[TASK] Ta8AlGaGe2 in P422, -2.4% biaxial strain in the (001) plane: calculated band gap = 0.0 eV
[r²SCAN+rVV10 with HSE06 band edges] CoF₂(110)/KAs(001): valence offset (film less substrate) = -2.70 eV, conduction offset (film less substrate) = 0.918 eV
[r²SCAN+U] Na₄NiSb₂O₈ in P2₁/c: shear modulus = 13 GPa, Young's modulus = 34 GPa
[r²SCAN with HSE06 band edges] MgCd₂S₃ in Imm2, Mg vacancy defect (Vac(Mg)) (remark: further charges may be stable): emission width at 300 K (electron capture at charge -1) = 0.43 eV
[DFT-HSE06] CuInS₂(110)/ZnSe(110): valence offset (film less substrate) = 0.42 eV
[r²SCAN with HSE06 band edges] calcium chloride hydroxide in P6₃mc, Li-on-Ca substitution (Li(Ca)), at the allowed chemical potentials that minimize its formation energy: formation energy with Fermi level in mid gap = 0.24 eV
[DFT-r2SCAN] pentatungsten trisilicide(110) surface in I4/mcm, terminated by 2 Si over 2 W: work function = 4.8 eV
[r²SCAN+rVV10] C₁₆H₁₂N₂O₃ in P1̄: nearest neighbours (H–N) = 1.04 Å, nearest neighbours (C–H) = 1.08 Å, nearest neighbours (C–O) = 1.22 Å, nearest neighbours (C–N) = 1.30 Å, nearest neighbours (C–C) = 1.38 Å
[DFT-HSE06] Cu2TeSe3 in Cc, (010) surface, 11.4 Å film: surface ionization energy = 5.2 eV
[DFT-r2SCAN] BaLa₂Cu₆ in P6/mmm: absorption of a small sphere in water (400 to 700 nm) = 25 μm²/μm³, absorption of a small sphere in water (700 to 1350 nm) = 4.9 μm²/μm³
[r²SCAN+rVV10] K₂TiBr₄F₂ in C2/m: mean electron effective mass = 3.50 m_e
[MACE-MPA-0 (machine-learned potential)] Lu2PdAg in P4/mmm, +1.5% uniaxial strain along [110], other dimensions held: lowest optical phonon at the zone centre (negative if imaginary) = 52.29 cm⁻¹
[HSE06 with r²SCAN's spin-orbit shift] MoₓW₁₋ₓTe₂ (x = 0.75)/MoS₂ bilayer: calculated lower sheet's gap = 2.074 eV, calculated upper sheet's gap = 1.328 eV
[DFT-r2SCAN] KRaEuWO6 in F-43m: other spins edge below the valence band top = 0.35 eV, other spins edge above the conduction band bottom = 2.28 eV
[DFT-r2SCAN] cubic perovskite rubidium magnesium fluoride in Pm3̄m, 600 K: cubic forces at classical thermal displacements percent of harmonic = 25, four phonon percent of heat carrying phonons scattering = 18, tunnelling percent of conductivity = 14
[r²SCAN-L] L12 Pt₃Al: volume = 15 Å³/atom